RuOsSi₂ (P4/mmm, #123) by PET-OMAD-S (machine-learned potential) => unit-cell volume 49.94 Å³, number of formula units Z 1, volume per atom 12.49 Å³